{"formula": "YTaBr2Cl6", "sg": "P1", "xc": "PBE+D3(BJ)", "cell volume V (Z = 1) [Å³]": 293.2}
{"formula": "Mg2TaIr3", "sg": "Cmmm", "xc": "r²SCAN", "unit cell volume (Z = 4) [Å³]": 365.5}
{"formula": "In3AlS6", "sg": "Cm", "xc": "rVV10", "cell volume [Å³]": 465.7, "number of atoms in the cell": 20}
{"formula": "In2AsSb", "sg": "P-4m2", "xc": "SCAN", "conventional cell volume [Å³]": 124.7, "number of formula units Z": 1}
{"formula": "Rb4STe", "sg": "R-3m", "xc": "MACE-MPA-0+D3(BJ) (machine-learned potential)", "unit cell volume (hexagonal axes, 18 atoms) [Å³]": 792.5}
{"formula": "BeSiO3", "sg": "R-3c", "xc": "HSE06", "unit cell volume (hexagonal axes) [Å³]": 216.9, "number of formula units Z": 6, "volume per atom [Å³]": 7.230}
{"formula": "Cu2InGaS4", "sg": "I-4", "xc": "PET-OMAD-S (machine-learned potential)", "cell volume [Å³]": 311.9, "number of formula units Z": 2}
{"formula": "BAlP2", "sg": "P-4m2", "xc": "optB88-vdW", "unit cell volume [Å³]": 64.36, "number of atoms in the cell": 4}
{"formula": "Ba2CrRuO6", "sg": "P-6m2", "xc": "r²SCAN", "unit cell volume [Å³]": 267.2, "number of atoms in the cell": 20}
{"formula": "Th2Te3Se", "sg": "P21/m", "xc": "r2SCAN+rVV10", "unit cell volume [Å³]": 356.6, "number of formula units Z": 2, "volume per atom [Å³]": 29.72}
{"formula": "CoFe2O2F4", "sg": "P42/mnm", "xc": "r2SCAN+U", "conventional cell volume [Å³]": 201.1, "number of atoms in the cell": 18}
{"formula": "4H-SiC", "sg": "P63mc", "xc": "PBEsol", "conventional cell volume [Å³]": 83.85, "number of formula units Z": 4}